trigonal Cs2O4ScY (space group P-3m1); rSCAN; mean electron mass: 0.47 electron masses
triclinic C12H12Cl12 (space group P-1); rVV10 (remark: doubtful); mean electron mass: 1.75 electron masses
monoclinic CdMg2O6Sn3 (space group Cm), [100]–[010] shear strain: +6.75%; MGGAC; mean electron mass: 0.30 electron masses
trigonal ordered MoSe0.25Te1.75 (space group P3m1), -3.6% (0001) biaxial strain, out-of-plane dimension fixed; r²SCAN+rVV10 (remark: doubtful: two programs disagree under rev-vdW-DF2); mean electron mass: 0.46 electron masses
trigonal BiIPo (space group P3m1); r²SCAN+rVV10; mean electron mass: 0.22 electron masses
tetragonal ordered K0.5Li0.5Sn2Br5 (space group I422); optB88-vdW (remark: doubtful); mean electron mass: 0.45 electron masses
triclinic AgCuGePbS3Se (space group P1); HSE (remark: doubtful); mean electron mass: 0.39 electron masses
orthorhombic Br3CuK2 (space group Pnma); r²SCAN+rVV10; mean electron mass: 0.36 electron masses